compound	symmetry	theory	result
PdRh4Y5	#123	r2SCAN meta-GGA	distance to the convex hull 7 meV/atom; cohesion energy 5.52 eV/atom; Fermi-level density of states 0.48 per eV per atom; γ_bare 11.3 mJ/(mol K²); D_calc 7.90 g/cc
Fe5Ni4	#139	r2SCAN meta-GGA	distance to the convex hull 43 meV/atom; cohesion energy 4.71 eV/atom; Fermi-level density of states 0.43 per eV per atom; γ_bare 9.18 mJ/(mol K²); D_calc 8.37 g/cc
Ca3Pt8Au	R3m	r2SCAN meta-GGA	distance to the convex hull 3 meV/atom; cohesion energy 5.40 eV/atom; Fermi-level density of states 0.64 per eV per atom; γ_bare 18.1 mJ/(mol K²); D_calc 14.26 g/cc; formation energy E_f calculated with spin–orbit coupling (SOC) -0.781 eV/atom
TaNb4W3	Pmna	r2SCAN meta-GGA	distance to the convex hull 28 meV/atom; cohesion energy 7.23 eV/atom; Fermi-level density of states 0.91 per eV per atom; γ_bare 17.20 mJ/(mol K²); D_calc 13.44 g/cc; formation energy E_f calculated with spin–orbit coupling (SOC) -0.025 eV/atom
Fe2Ge3Sc3	#63	r2SCAN meta-GGA	distance to the convex hull 53 meV/atom; cohesion energy 4.75 eV/atom; Fermi-level density of states 0.42 per eV per atom; γ_bare 8.00 mJ/(mol K²); D_calc 5.65 g/cc
HfPdGe	P-62m	r2SCAN meta-GGA	distance to the convex hull 37 meV/atom; cohesion energy 5.60 eV/atom; Fermi-level density of states 0.24 per eV per atom; γ_bare 1.74 mJ/(mol K²); D_calc 11.75 g/cc; formation energy E_f calculated with spin–orbit coupling (SOC) -0.819 eV/atom
Fe2Co3	R-3m	r2SCAN meta-GGA	distance to the convex hull 28 meV/atom; cohesion energy 4.85 eV/atom; Fermi-level density of states 0.50 per eV per atom; γ_bare 5.95 mJ/(mol K²); D_calc 8.47 g/cc
BiCY2	#166	r2SCAN meta-GGA	distance to the convex hull 67 meV/atom; cohesion energy 5.26 eV/atom; Fermi-level density of states 0.28 per eV per atom; γ_bare 2.64 mJ/(mol K²); D_calc 7.26 g/cc; formation energy E_f calculated with spin–orbit coupling (SOC) -0.720 eV/atom
Ag3Fe5O10Se4Sr6	#21	r2SCAN meta-GGA	distance to the convex hull 72 meV/atom; cohesion energy 4.78 eV/atom; Fermi-level density of states 0.31 per eV per atom; γ_bare 20.4 mJ/(mol K²); D_calc 5.94 g/cc
AlHf2Ir3	#194	r2SCAN meta-GGA	distance to the convex hull 87 meV/atom; cohesion energy 7.26 eV/atom; Fermi-level density of states 0.66 per eV per atom; γ_bare 9.30 mJ/(mol K²); D_calc 16.3 g/cc; formation energy E_f calculated with spin–orbit coupling (SOC) -0.982 eV/atom
As3La2LiRh4	#115	r2SCAN meta-GGA	distance to the convex hull 0.0 meV/atom; cohesion energy 5.01 eV/atom; Fermi-level density of states 0.35 per eV per atom; γ_bare 8.2 mJ/(mol K²); D_calc 8.46 g/cc
SrRhSn	P4/nmm	r2SCAN meta-GGA	distance to the convex hull 18 meV/atom; cohesion energy 4.18 eV/atom; Fermi-level density of states 0.73 per eV per atom; γ_bare 5.13 mJ/(mol K²); D_calc 6.62 g/cc; formation energy E_f calculated with spin–orbit coupling (SOC) -0.677 eV/atom
MnPt8	Immm	r2SCAN meta-GGA	distance to the convex hull 24 meV/atom; cohesion energy 5.63 eV/atom; Fermi-level density of states 1.10 per eV per atom; γ_bare 23.40 mJ/(mol K²); D_calc 19.66 g/cc; formation energy E_f calculated with spin–orbit coupling (SOC) -0.207 eV/atom
GaNb6Ta	#200	r2SCAN meta-GGA	distance to the convex hull 0.0 meV/atom; cohesion energy 6.32 eV/atom; Fermi-level density of states 0.74 per eV per atom; γ_bare 14.00 mJ/(mol K²); D_calc 9.43 g/cc; formation energy E_f calculated with spin–orbit coupling (SOC) -0.149 eV/atom
Gd2Ru2Ir3B4	Fmmm	r2SCAN meta-GGA	distance to the convex hull 0.0 meV/atom; cohesion energy 6.81 eV/atom; Fermi-level density of states 0.47 per eV per atom; γ_bare 12.1 mJ/(mol K²); D_calc 12.39 g/cc; formation energy E_f calculated with spin–orbit coupling (SOC) -0.732 eV/atom
Eu3SiO6	Cmc21	r2SCAN meta-GGA	distance to the convex hull 0.0 meV/atom; cohesion energy 6.12 eV/atom; Fermi-level density of states 0.99 per eV per atom; γ_bare 23.2 mJ/(mol K²); D_calc 6.74 g/cc
LuPt2Si2	#129	r2SCAN meta-GGA	distance to the convex hull 0.0 meV/atom; cohesion energy 6.09 eV/atom; Fermi-level density of states 0.45 per eV per atom; γ_bare 5.35 mJ/(mol K²); D_calc 12.33 g/cc; formation energy E_f calculated with spin–orbit coupling (SOC) -1.069 eV/atom
La4Ni3Zn	#25	r2SCAN meta-GGA	distance to the convex hull 21 meV/atom; cohesion energy 4.16 eV/atom; Fermi-level density of states 0.90 per eV per atom; γ_bare 16.88 mJ/(mol K²); D_calc 6.90 g/cc
GaSn3Ti12	#47	r2SCAN meta-GGA	distance to the convex hull 17 meV/atom; cohesion energy 4.63 eV/atom; Fermi-level density of states 0.83 per eV per atom; γ_bare 31.2 mJ/(mol K²); D_calc 5.88 g/cc; formation energy E_f calculated with spin–orbit coupling (SOC) -0.328 eV/atom
Ba3O9Ru2	#167	r2SCAN meta-GGA	distance to the convex hull 0.0 meV/atom; cohesion energy 5.20 eV/atom; Fermi-level density of states 0.48 per eV per atom; γ_bare 15.8 mJ/(mol K²); D_calc 6.26 g/cc
BiRhSbO6	P-31c	r2SCAN meta-GGA	distance to the convex hull 70 meV/atom; cohesion energy 4.29 eV/atom; Fermi-level density of states 0.50 per eV per atom; γ_bare 10.62 mJ/(mol K²); D_calc 7.49 g/cc; formation energy E_f calculated with spin–orbit coupling (SOC) -1.198 eV/atom
BaSrMgZn	P4mm	r2SCAN meta-GGA	distance to the convex hull 45 meV/atom; cohesion energy 1.86 eV/atom; Fermi-level density of states 0.68 per eV per atom; γ_bare 6.40 mJ/(mol K²); D_calc 3.73 g/cc
Pd5GaP	P4/mmm	r2SCAN meta-GGA	distance to the convex hull 0.0 meV/atom; cohesion energy 4.40 eV/atom; Fermi-level density of states 0.12 per eV per atom; γ_bare 1.89 mJ/(mol K²); D_calc 10.17 g/cc
LaNi3Zn2	#191	r2SCAN meta-GGA	distance to the convex hull 30 meV/atom; cohesion energy 3.81 eV/atom; Fermi-level density of states 0.47 per eV per atom; γ_bare 6.60 mJ/(mol K²); D_calc 8.10 g/cc